DFT results

Ag$_{3}$S$_{4}$V (Pmn2$_{1}$) / HSE06 / optical dielectric constant 8.29 / refractive index 2.88 / birefringence 0.128 / below-bandgap Fresnel reflectance 0.235 / electronic polarizability α$_{e}$ 29.9 Å³ per formula unit
C16H12Ag2N8 (P-1) / HSE06 / optical dielectric constant 2.89 / refractive index 1.70 / birefringence 0.300 / below-bandgap Fresnel reflectance 0.067 / electronic polarizability α$_{e}$ 38.9 Å³ per formula unit
BiO$_{3}$Zn (R3) / r2SCAN / optical dielectric constant 6.46 / ε$_{0}$ − ε$_{∞}$ 21.0 / refractive index 2.54 / birefringence 0.160 / below-bandgap Fresnel reflectance 0.190 / electronic polarizability α$_{e}$ 9.77 Å³ per formula unit
YBi(AsO4)2 (I-4m2) / HSE06 / optical dielectric constant 3.70 / refractive index 1.92 / birefringence 0.114 / below-bandgap Fresnel reflectance 0.100 / electronic polarizability α$_{e}$ 18.5 Å³ per formula unit
AlSb (F-43m) / HSE06 / optical dielectric constant 9.95 / refractive index 3.15 / birefringence 0.000 / below-bandgap Fresnel reflectance 0.269 / electronic polarizability α$_{e}$ 10.4 Å³ per formula unit [experimental value: electronic permittivity = 10.2 (optical dielectric constant), refractive index = 3.14 (high-frequency optical limit)]
FeO$_{6}$TeY (P$\bar{3}$1c) / r2SCAN+U and HSE06 / optical dielectric constant 3.85 / ε$_{0}$ − ε$_{∞}$ 9.85 / refractive index 1.96 / birefringence 0.164 / below-bandgap Fresnel reflectance 0.106 / electronic polarizability α$_{e}$ 13.0 Å³ per formula unit
BeMgTe$_{2}$ (P$\bar{4}$m2) / r2SCAN and r2SCAN+rVV10 / optical dielectric constant 5.93 / ε$_{0}$ − ε$_{∞}$ 2.26 / refractive index 2.44 / birefringence 0.006 / below-bandgap Fresnel reflectance 0.175 / electronic polarizability α$_{e}$ 16.4 Å³ per formula unit
CuF$_{6}$Sr$_{2}$ (Cmce) / HSE06 / optical dielectric constant 2.17 / refractive index 1.47 / birefringence 0.016 / below-bandgap Fresnel reflectance 0.037 / electronic polarizability α$_{e}$ 9.01 Å³ per formula unit
Sr2Ag2SeSF2 (P4mm) / r2SCAN / optical dielectric constant 4.89 / ε$_{0}$ − ε$_{∞}$ 12.3 / refractive index 2.21 / birefringence 0.248 / below-bandgap Fresnel reflectance 0.142 / electronic polarizability α$_{e}$ 21.0 Å³ per formula unit
SrPt(PO4)2 (C2/m) / r2SCAN / optical dielectric constant 3.54 / ε$_{0}$ − ε$_{∞}$ 8.37 / refractive index 1.88 / birefringence 0.122 / below-bandgap Fresnel reflectance 0.094 / electronic polarizability α$_{e}$ 16.7 Å³ per formula unit
Ba2CaNi3F12 (R-3m) / HSE06 / optical dielectric constant 2.35 / refractive index 1.53 / birefringence 0.014 / below-bandgap Fresnel reflectance 0.044 / electronic polarizability α$_{e}$ 18.7 Å³ per formula unit
Li$_{3}$MnN$_{3}$Sr (R$\bar{3}$) / HSE06 / optical dielectric constant 5.38 / refractive index 2.32 / birefringence 0.185 / below-bandgap Fresnel reflectance 0.158 / electronic polarizability α$_{e}$ 13.2 Å³ per formula unit